DFT results

r2SCAN run on NbPt5Al [P4/mmm] finished: states at Fermi level with spin-orbit coupling = 0.22 per eV per atom, cohesive energy with spin-orbit coupling = 5.85 eV/atom
r2SCAN+rVV10 run on Fe2TaTe3 [P21/m] finished: states at Fermi level with spin-orbit coupling = 0.21 per eV per atom
r2SCAN run on Sc2MgPt2 [Immm] finished: states at Fermi level with spin-orbit coupling = 0.80 per eV per atom, cohesive energy with spin-orbit coupling = 5.06 eV/atom
r2SCAN run on Ti2NiIr2AgAl2 [P-4m2] finished: states at Fermi level with spin-orbit coupling = 0.53 per eV per atom